Calculated properties

La₃Pt₄Ge₄ (Immm) by r2SCAN => unit-cell volume 470.6 Å³, number of atoms in the cell 22